Computed values

La2Au3Sn6 (space group Cmcm) by DFT-r2SCAN → ΔH_f -0.57 eV per atom
sphalerite-type CdTe by r2SCAN0 → ΔH_f -0.68 eV per atom; vs lab value: formation enthalpy = -24.33 kcal/mol, or -0.5275 eV/atom (ZnS type, 298 K)
triclinic W2BaO7 (space group P-1, no. 2), no spin by DFT-r2SCAN → ΔH_f -2.60 eV per atom
chalcopyrite MgGeAs2 by PET-MAD-S 1.6 (machine-learned potential) → ΔH_f -0.35 eV per atom